Calculated properties

Formula, Space group, Method, Result
Nb2Pt, I4/mcm, GGA-PBEsol, volume of the conventional unit cell (12 atoms) 208.1 Å³
hexagonal YPdAl, -, MACE-MPA-0 (machine-learned potential), volume of the conventional unit cell 184.3 Å³; number of atoms in the cell 9; volume per atom 20.48 Å³
CaZnSiGeN4, "I-4, tetragonal", HSE, volume of the conventional unit cell (16 atoms) 190.2 Å³
Co7Pd2 intermetallic, "P-62m, hexagonal", r²SCAN, volume of the conventional unit cell (9 atoms) 107.5 Å³; volume per atom 11.94 Å³
Hg2SSe, "R-3m, rhombohedral", DFT-LDA, volume of the conventional unit cell (hexagonal axes) 252.6 Å³; number of formula units Z 3
PdFe3 intermetallic, "Fm-3m, cubic", PET-OMat-S (machine-learned potential), volume of the conventional unit cell 207.1 Å³; number of formula units Z 4
ScWRu2 intermetallic, "Fm-3m, cubic", GGA-PBEsol, volume of the conventional unit cell 241.0 Å³; number of formula units Z 4; volume per atom 15.06 Å³
Ca2Pb intermetallic, "Pnma, orthorhombic", r²SCAN, volume of the conventional unit cell 391.3 Å³; number of atoms in the cell 12
cadmium telluride (CdTe), "I4/mmm, tetragonal", r²SCAN+rVV10, volume of the conventional unit cell (8 atoms) 254.9 Å³; volume per atom 31.86 Å³
BaSiO3, "Pnma, orthorhombic", r²SCAN, volume of the conventional unit cell (20 atoms) 295.2 Å³
Sr2Pt3LiSn4 intermetallic, "P-4m2, tetragonal", PET-OMat-S (machine-learned potential), volume of the conventional unit cell 239.1 Å³; number of atoms in the cell 10
CaGaGe, P63/mmc, r²SCAN, volume of the conventional unit cell 265.6 Å³; number of atoms in the cell 12
PbGeSTe, "Cm, monoclinic", GGA-PBEsol, volume of the conventional unit cell 414.8 Å³; number of atoms in the cell 16; volume per atom 25.92 Å³
Cs3Ta(O2)4, I-42m, r²SCAN+rVV10, volume of the conventional unit cell (Z = 2) 442.8 Å³
TiIrO4, I-4m2, CHGNet 0.3.0 (machine-learned potential), volume of the conventional unit cell (Z = 2) 144.4 Å³
ordered Sn0.25Si0.25Ge0.5, "P3m1, trigonal", GGA-PBEsol, volume of the conventional unit cell (8 atoms) 198.4 Å³
radium strontium molybdenum oxide (Ra2SrMoO6), "C2/m, monoclinic", GGA-PBEsol, volume of the conventional unit cell (20 atoms) 319.0 Å³
SrCaSiO4, P21/c, r²SCAN+rVV10, volume of the conventional unit cell (Z = 4) 358.1 Å³; volume per atom 12.79 Å³
Y2Ir2In intermetallic, "Immm, orthorhombic", r²SCAN, volume of the conventional unit cell (Z = 2) 215.1 Å³; volume per atom 21.51 Å³
In3Al2N3As2, "R3m, rhombohedral", HSE, volume of the conventional unit cell (hexagonal axes) 536.5 Å³; number of atoms in the cell 30
potassium titanium lead oxide (K8TiPbO8), "P1, triclinic", MACE-MPA-0 (machine-learned potential), volume of the conventional unit cell 373.5 Å³; number of atoms in the cell 18
cesium cobalt oxide (Cs2CoO3), "Cmcm, orthorhombic", r²SCAN+U, volume of the conventional unit cell (Z = 4) 537.4 Å³; volume per atom 22.39 Å³
Na2Be4(B2O5)(BO3)2, "P1, triclinic", HSEsol, volume of the conventional unit cell 1583 Å³; number of formula units Z 8
copper tin fluoride (CuSnF6), "R-3, rhombohedral", GGA-PBE, volume of the conventional unit cell (hexagonal axes) 347.7 Å³; number of formula units Z 3